Computed values

Q: What does PBEsol give for Cu2HfS3 in C2/m?
A: The unit cell volume is 427.9 Å³ and the number of formula units Z is 4.

Task: estimate the HISS result for InAl2NP2 in Cm.
Answer: cell volume V (12 atoms) 212.4 Å³ and volume per atom 17.70 Å³

Q: What does r²SCAN give for CoTi2Ta3O12 in Cmm2, orthorhombic?
A: The unit cell volume is 402.1 Å³, the number of formula units Z is 2 and the volume per atom is 11.17 Å³.

Task: estimate the PBEsol result for Ta2Mn in I4/mmm, tetragonal.
Answer: cell volume V (Z = 2) 91.12 Å³ and volume per atom 15.19 Å³

Task: estimate the PBEsol result for Ti2Ru3 in I4/mmm.
Answer: unit cell volume (10 atoms) 140.7 Å³

Task: estimate the r²SCAN result for YMg2Zn in F-43m, cubic.
Answer: volume of the unit cell (Z = 4) 346.6 Å³

Q: What does MS0 give for Pt3Cd2 in P-3m1?
A: The unit-cell volume is 80.83 Å³, the number of formula units Z is 1 and the volume per atom is 16.17 Å³.

Q: What does PET-OMat-S (machine-learned potential) give for GaAl2BN4 in I-42m, tetragonal?
A: The unit-cell volume (16 atoms) is 153.0 Å³.